Calculated properties

Calculations on GeSi7 (P-43m) with r2SCAN with independent particles and G0W0's gap yield a spread in the absorption edge across light polarizations of 0.00 eV, an ε_∞ (IPA) of 10.96, a theoretical maximum solar cell efficiency for a film 500 nm thick of 6.6 % and a linear absorption coefficient at a wavelength of 589 nm of 0.27 per μm. With r2SCAN with independent particles and HSE06's gap, we obtain for BaSr₆PbBe₄Ti₇O₂₆ (No. 8) (gap: HSE06, wavelength: 589, thickness: 500) a spread in the absorption edge across light polarizations of 0.03 eV, a linear absorption coefficient at a wavelength of 589 nm of 0.00 per μm, a theoretical maximum solar cell efficiency for a film 500 nm thick of 0.2 %, an ε_∞ (IPA) of 4.71 and an Abbe number of 20.1.